Simulation summary

Within r2SCAN, Co3Ni4Ir2 (C2/m) is found to have a Fermi-level density of states of 0.76 per eV per atom.
intermetallic Cs$_2$LiTlBi$_2$ (Ibam) was studied in r2SCAN+rVV10, where its Fermi-level density of states equals 0.059 per eV per atom.
Within r2SCAN, calcium platinum indium silicide (Ca$_2$Pt$_4$InSi$_3$) (P$\bar{4}$m2) is found to have a Fermi-level density of states of 0.44 per eV per atom.
dysprosium copper germanide (Dy$_2$CuGe$_6$) (Amm2) was studied in r2SCAN, where its Fermi-level density of states equals 0.21 per eV per atom.
Within r2SCAN, LiNi3Si (Cmcm) is found to have a Fermi-level density of states of 0.59 per eV per atom.
Within r2SCAN, lanthanum platinum germanide (LaPt$_3$Ge$_2$) (P6$_3$/mmc) is found to have a Fermi-level density of states of 0.45 per eV per atom.
intermetallic YPtCu (Cmcm) was studied in r2SCAN, where its Fermi-level density of states equals 0.45 per eV per atom.
intermetallic MgIn$_{15}$Bi$_4$ (P4/mmm) was studied in r2SCAN+rVV10, where its Fermi-level density of states equals 0.42 per eV per atom.
As$_4$Hf$_2$Ni$_3$PdZr (Pm) was studied in r2SCAN, where its Fermi-level density of states equals 0.13 per eV per atom.
Within r2SCAN, intermetallic Fe$_3$Pd$_{12}$Ga (P4/mmm) is found to have a Fermi-level density of states of 0.50 per eV per atom.
Within r2SCAN, SrAu6Zn6 (Immm) is found to have a Fermi-level density of states of 0.27 per eV per atom.
Within r2SCAN+rVV10, Ba2YS3 (C2/m) is found to have a Fermi-level density of states of 0.30 per eV per atom.
Within r2SCAN, Mn3CoP4 (Pm) is found to have a Fermi-level density of states of 0.23 per eV per atom.
Within r2SCAN+rVV10, Ag$_5$PTe$_6$ (C2/m) is found to have a Fermi-level density of states of 0.48 per eV per atom.
intermetallic ScTi$_2$Cu$_6$ (R$\bar{3}$m) was studied in r2SCAN, where its Fermi-level density of states equals 0.67 per eV per atom.
intermetallic YAuZnGa$_2$ (I$\bar{4}$m2) was studied in r2SCAN, where its Fermi-level density of states equals 0.33 per eV per atom.
Within r2SCAN, intermetallic W$_2$RhPt$_6$ (C2/m) is found to have a Fermi-level density of states of 0.77 per eV per atom.
intermetallic Sr$_3$Sn$_{13}$ (Amm2) was studied in r2SCAN, where its Fermi-level density of states equals 0.44 per eV per atom.
intermetallic Y$_2$RuCu (Fm$\bar{3}$m) was studied in r2SCAN, where its Fermi-level density of states equals 0.54 per eV per atom.
L12 Pd3Au (Pm-3m) was studied in r2SCAN, where its Fermi-level density of states equals 1.03 per eV per atom.
Within r2SCAN, yttrium iron nickel phosphide (YFeNiP$_2$) (I$\bar{4}$m2) is found to have a Fermi-level density of states of 0.34 per eV per atom.
As$_2$Ba$_3$Sb$_2$Zn$_2$ (C2/m) was studied in r2SCAN+rVV10, where its Fermi-level density of states equals 0.085 per eV per atom.
intermetallic Ti$_5$In (P$\bar{6}$2m) was studied in r2SCAN, where its Fermi-level density of states equals 0.75 per eV per atom.
Within r2SCAN, hexagonal InNi$_3$ is found to have a Fermi-level density of states of 0.65 per eV per atom.